RuAl0.733Ga0.267 (Pm-3m), configurationally random alloy by r2SCAN → formation energy -0.61 eV per atom
Sn0.952Mo0.048S2 (P-3m1), random alloy by r2SCAN+rVV10 → formation energy -0.52 eV per atom
monoclinic Tl2CeGeS4 (P2/m) by r2SCAN+rVV10 → energy above the convex hull 107 meV/atom, E_coh per atom 4.15 eV per atom, calculated density 6.14 g/cm^3, formation energy E_f calculated with spin–orbit coupling (SOC) -0.941 eV per atom
C35H24N2O14Rh2 (P-1) by r2SCAN+rVV10 shifted to the HSE06 gap → long-wavelength index of refraction 1.80, high-frequency dielectric constant 3.24, real refractive index (589 nm) 1.89, Δn (long-wavelength limit) 0.272, Δn at 589 nm 0.391, Abbe no. 6.9
trigonal KLiZrF6 (P312) by PET-MAD-S 1.6 (machine-learned potential) → GH 15.05 GPa, Young's modulus (Voigt–Reuss–Hill average) 38.65 GPa, elastic tensor component C11 56.97 GPa, elastic tensor component C12 24.68 GPa, elastic tensor component C13 17.68 GPa, elastic tensor component C33 40.31 GPa
FrAsTeO6 (P312) by r2SCAN → minimum arsenic–oxygen bond distance d_min 1.85 angstrom, minimum tellurium–oxygen bond distance d_min 1.94 angstrom, minimum francium–oxygen bond distance d_min 3.13 angstrom
Hf2TaAg (P4/mmm) by r2SCAN → resistivity–mean free path product along the worst axis 34.0 ×10⁻¹⁶ Ω m²
As4O2SeS3 (P1) by HSE06+D3(BJ) → electron band mass 0.29 mₑ
monoclinic Pb6S2SeTe3 (C2/m) by LAK (remark: doubtful) → mh* (harmonic average over directions) 0.185 mₑ
Sr3CuAu3 (C2/m) by r2SCAN → Sr-4d N(EF) per eV per Sr atom 0.64, Cu-3d N(EF) per eV per Cu atom 0.070, Au-5d N(EF) per eV per Au atom 0.049
HgZn2Te3 (Imm2) by HSE06 → minimum optical phonon frequency ω_min at the Γ point (imaginary modes negative) 34.33 cm^-1
Ti4IrAu (P4/mmm) by HSE06 (remark: doubtful: the average over energy may be far from the value at the Fermi level itself, and can even change the other way) → D(E) averaged from about 0.2 eV below to about 0.2 eV above EF 0.290 states/eV per atom
InGaAs2(100) [zincblende (110)] deposited on AlWO4(20-1) by r2SCAN+rVV10 → work of separation per unit area 0.422 J/m^2, minimum atom–atom distance between film and substrate 2.29 angstrom, interface dipole -0.695 eV
α-quartz SiO2 (P3221), As on Si's site next to As on Si's site by HSE06 (remark: the host may rearrange around As_Si–As_Si(-2)) → μ_spin(q = -2) 0 μB
orthorhombic HfNiGe (Pnma), on the lattice of TiNiGe by vdW-DF-cx → D(E) averaged from about 0.4 eV below to about 0.4 eV above EF 0.355 states/eV per atom
tetragonal Ba2Pd4SnSb3 (P-4m2) by r2SCAN → calculated density 8.04 g/cm^3
monoclinic Np(SO4)2 (C2/m) by r2SCAN shifted to the HSE06 gap → refractive index at 589 nm for light polarized along b 1.75, n(589 nm) at 34° from the a axis 1.86, refractive index (589 nm, 14° from c) 2.01
Ag2Si2O5 (Pbcn) by r2SCAN with spin–orbit coupling → undoped thermopower at 900 K with ∇T along a -840 μV/K, thermoelectric power of the undoped crystal parallel to the b axis at 900 K -669 μV/K, undoped c-axis Seebeck coefficient at 900 K -897 μV/K
Co2PtGa3 (P4/mmm), on the lattice of Ru2PtGa3 by PBEsol → mean NN distance 2.580 angstrom, average Co-site bond length (8 nearest neighbors) 2.566 angstrom
monoclinic Hf5TiC5 (C2/m) by r2SCAN → minimum hafnium–carbon bond distance d_min 2.22 angstrom, minimum titanium–carbon bond distance d_min 2.28 angstrom
monoclinic K2MgHf2Te6 (C2/m) by r2SCAN+rVV10 → ⟨q_Bader⟩(K) 0.80 e, ⟨q_Bader⟩(Mg) 1.65 e, ⟨q_Bader⟩(Hf) 1.90 e, ⟨q_Bader⟩(Te) -1.18 e
tetragonal ZnGa2GeP4 (I-4) by r2SCAN → atomic volume 20.1 Å^3/atom
rhombohedral La2Ir3Ga (R-3m) by r2SCAN → R(450 nm) 52 %, R(550 nm) 52 %, R(633 nm) 56 %, R(650 nm) 58 %
orthorhombic Sr2Mn2O5 (Cmmm) by r2SCAN → molecular-field ordering temperature 594 K, Curie-Weiss temperature θCW -170 K, fastest spin-wave speed 26 km/s